At the DFT-r2SCAN level, Sc$_2$PtSn (space group P4/mmm) shows a unit cell volume of 81.45 Å³, a number of atoms in the cell of 4 and a volume per atom of 20.36 Å³.
At the SevenNet-l3i5 (machine-learned potential) level, LaFeO$_3$ (lanthanum ferrite) (space group Pm$\bar{3}$m) shows a unit cell volume (5 atoms) of 61.89 Å³ and a volume per atom of 12.38 Å³.